DFT results

Within r²SCAN+rVV10, La<sub>3</sub>IrNSe (space group P2<sub>1</sub>/m) is found to have a computed E<sub>gap</sub> with SO coupling of 0.00 eV.
Within r2SCAN, Ni<sub>2</sub>Au<sub>3</sub>Zn<sub>4</sub> (space group C2/m) is found to have a computed E<sub>gap</sub> with SO coupling of 0.00 eV.